FeNi (C2/m) by r²SCAN with spin–orbit coupling => spin magnetisation 1.86 T [experiment: FeNi (Fm-3m): saturation magnetisation = 1.6 T (nominal composition, typical value)]
ScRh4Sn6 (No. 121) by DFT-r2SCAN => unscreened free-carrier plasma energy ħω_p 2.91 eV, ħω of the lowest plasmon 14.44 eV, solar absorptance of an opaque sample 51 %, visible transmittance T_vis at a film thickness of 10 nm 21 %, width of the hyperbolic region 0.00 eV, mean interband ε″ (800–2500 nm) 21
PdPt2P (No. 63) by DFT-r2SCAN => electronic density of states at the Fermi level N(EF) 0.30 per eV per atom
Ruddlesden-Popper Ba2ZrO4 by r²SCAN+rVV10 => STH level depth 1.54 eV, self-trapping energy of the hole polaron 0.469 eV
PdAuAgCu (No. 99) by r²SCAN+D3(BJ)-ATM+SOC => enthalpy of formation -0.1 eV per atom
ZrTaRu2 (No. 123), [100] axis strained uniaxially by +2.4% by DFT-HSE06 (remark: doubtful) => strain energy 9.838 meV atom⁻¹
Al2B5 (C2/m) by DFT-r2SCAN => atomic volume 9 Å^3/atom
Y4CuZn3 (P4/mmm) by DFT-r2SCAN => interband part of Im ε(ω) at a photon energy of 3 eV 12, interband part of Im ε(ω) at a photon energy of 5 eV 5.1
CoV3P4 (Pm) by DFT-PBEsol => atomic volume 13 Å^3/atom
CuMgP2O7 (No. 2) by DFT-HSE06 => calculated direct gap Eg^dir 4.41 eV
WCo2B4 (No. 71) by DFT-r2SCAN => volumetric mass density 10.07 g cm⁻³, energy above the lowest-energy combination of other phases 37 meV atom⁻¹, cohesive energy 6.29 eV per atom, D(EF) 0.22 per eV per atom
Ba2Au3ZnGe4 (No. 115) by DFT-r2SCAN => C11 108 GPa, C12 46.4 GPa, C13 58.8 GPa, C33 106 GPa, C44 37.9 GPa, C66 28.9 GPa
Al4BP5 (No. 160) by GW (G0W0 from HSE06) => calculated bandgap energy 2.2 eV
BeZnTe2 (R3m), +2.4% biaxial strain in the (0001) plane, other dimensions held by TASK => calculated bandgap energy 3.1 eV
MgCd2S3 (No. 44) by r²SCAN+rVV10 => volumetric mass density 3.96 g cm⁻³, energy above the lowest-energy combination of other phases 21 meV atom⁻¹, cohesive energy 3.35 eV per atom
P4/mmm TiAlN2(001) [rock salt (100)] on R-3c InF3(01-12) by r²SCAN+rVV10 (remark: this method failed a lab check: work of separation) => ideal work of separation (W_sep) 2.35 J m-2
Sr2CaYTe4 (No. 10) by r²SCAN+rVV10 => mean Bader effective charge QB of Sr 1.43 e, mean Bader effective charge QB of Ca 1.45 e, mean Bader effective charge QB of Y 1.76 e, mean Bader effective charge QB of Te -1.52 e
KAg3CdC6N6 (No. 149), point defect V_C^0, 34 atoms per supercell by r²SCAN+rVV10 => net spin magnetic moment per cell 2 μ_B, highest spin moment of any atom 1.530 μ_B
CaScOsO6 (No. 163) by DFT-r2SCAN => total magnetic moment per atom 0.1 Bohr magnetons per atom
SrLaAl4 (F-43m) by DFT-r2SCAN => electronic density of states at the Fermi level N(EF) 0.52 per eV per atom
MnCrSbF6 (No. 15) by r²SCAN+U (remark: without LO-TO splitting) => top zone-centre optical mode 501 1/cm
La2PdPt3In2 (P3m1) by DFT-r2SCAN => unscreened free-carrier plasma energy ħω_p 4.41 eV, minimum unscreened plasma energy over polarizations 3.24 eV, ħω of the lowest plasmon 11.88 eV, Q_LSP (−ε′/ε″) at 633 nm 0.36, solar absorptance of an opaque sample 40 %, visible transmittance T_vis at a film thickness of 10 nm 40 %
IrO2(100) on ZnSiN2(010) by r²SCAN+rVV10 (remark: this method failed a lab check: work of separation) => ideal work of separation (W_sep) 2.35 J m-2
YbHf2Ir3 (No. 123) by DFT-r2SCAN => enthalpy of formation -0.9 eV per atom
defect chalcopyrite CdGa2Se4 (I-4) by r²SCAN+rVV10 => total magnetic moment per atom 0.0 Bohr magnetons per atom
TiTa6Mo5 (No. 65) by DFT-r2SCAN => unscreened plasma frequency 5.54 eV, root-mean-square Fermi velocity 4.66 ×10⁵ m/s, ρλ 8.38 ×10⁻¹⁶ Ω m², minimum plasma energy ħω_p 4.79 eV, largest intraband plasma frequency 6.39 eV, ρλ along the most favorable axis 6.33 ×10⁻¹⁶ Ω m²
CsEr2Ag3Te5 (No. 63), temperature: 300 K by r²SCAN+rVV10 => frequency at 50% cumulative lattice thermal conductivity 21 1/cm, frequency at 90% cumulative lattice thermal conductivity 57 1/cm
ordered KMg0.5Zn0.5F3 (No. 225) by DFT-r2SCAN => volumetric mass density 3.62 g cm⁻³, energy above the lowest-energy combination of other phases 1 meV atom⁻¹, cohesive energy 4.22 eV per atom
Ba4Pt3Ge (No. 25) by DFT-r2SCAN => atomic volume 31 Å^3/atom
Al2SeSCl2 (No. 6) by r²SCAN+D3(BJ) => median ħω of optical transitions 8.090 eV
La2Ir3Ga5 (No. 72) by DFT-r2SCAN => reflectivity at 450 nm 41 %, reflectivity at 550 nm 46 %, reflectivity at 633 nm 47 %, reflectivity at 650 nm 47 %
TiRhSn (No. 8) by DFT-r2SCAN => largest thickness-shear coupling k² 5.2 %, largest thin-film piezoelectric coefficient e31,f 1.67 C m⁻², (e31,f²/ε)_max 8.3 GPa